Compound  Space group  Method  Remark  Result
tetragonal VFeNi2  P4/mmm  DFT (PBEsol)  doubtful  computed electronic band gap 0.00 eV
Ho2S3  P21/m  DFT (r2SCAN)  -  mean longitudinal optical phonon energy 36 meV
orthorhombic Zr2Au4Al3  Cmce  DFT (r2SCAN)  -  average Zr Bader charge 1.60 e; average Au Bader charge -2.12 e; average Al Bader charge 1.77 e
tetragonal LiHg2AlS4  I-4  DFT (r2SCAN)  -  volume 22.5 Å^3/atom